Computed values

[HSE06@PBE] Pb2GaSbO6 (#123): computed energy band gap = 1.72 eV
[hybrid DFT (HSE06)] CaPtO3 (#148): computed energy band gap = 3.45 eV
[DFT (PBE)] Ta5Si3B (P63/mcm): computed energy band gap = 0.00 eV
[hybrid DFT (HSE06)] Li2ZnSiO4 (#7): computed energy band gap = 5.98 eV